{"compound": "cubic GaAs (110)/orthorhombic Bi₂S₃ (100) heterostructure", "method": "r2SCAN+rVV10 with HSE06 band edges", "ΔEv (GaAs relative to Bi₂S₃) [eV]": 1.55, "ΔEc (GaAs relative to Bi₂S₃) [eV]": 1.23}
{"compound": "tetragonal Bi₂O₂Se (112)/hexagonal MoSe₂ (0001) heterostructure", "method": "r2SCAN+rVV10 with HSE06 band edges", "ΔEv (Bi₂O₂Se relative to MoSe₂) [eV]": 0.0185}
{"compound": "cubic AlP (111)A/trigonal AgScSe₂ (0001) heterostructure", "method": "r2SCAN+rVV10 with HSE06 band edges", "ΔEv (AlP relative to AgScSe₂) [eV]": -0.03, "ΔEc (AlP relative to AgScSe₂) [eV]": 0.88}
{"compound": "cubic GaP (111)B/ε-GaSe (0001) heterostructure", "method": "r2SCAN+rVV10 with HSE06 band edges", "ΔEv (GaP relative to GaSe) [eV]": 1.21, "ΔEc (GaP relative to GaSe) [eV]": 1.64}
{"compound": "B1 KF (100)/cubic Cu₃TaS₄ (100) heterostructure", "method": "r2SCAN+rVV10 with HSE06 band edges", "ΔEv (KF relative to Cu₃TaS₄) [eV]": -3.04, "ΔEc (KF relative to Cu₃TaS₄) [eV]": 2.52}
{"compound": "orthorhombic AgCuS (010)/tetragonal PrOBr (001) heterostructure", "method": "r2SCAN+rVV10 with HSE06 band edges", "remark": "4f levels left out", "ΔEv (AgCuS relative to PrOBr) [eV]": 1.68, "ΔEc (AgCuS relative to PrOBr) [eV]": -2.57}
{"compound": "cubic HfO₂ (111)/hexagonal K₃P (0001) heterostructure", "method": "r2SCAN+rVV10 with HSE06 band edges", "ΔEv (HfO₂ relative to K₃P) [eV]": -4.66, "ΔEc (HfO₂ relative to K₃P) [eV]": -0.105}
{"compound": "hexagonal AlN (101̄0)/tetragonal CsAgO (100) heterostructure, fit 2", "method": "r2SCAN+rVV10 with HSE06 band edges", "ΔEv (AlN relative to CsAgO) [eV]": -1.36, "ΔEc (AlN relative to CsAgO) [eV]": 1.55}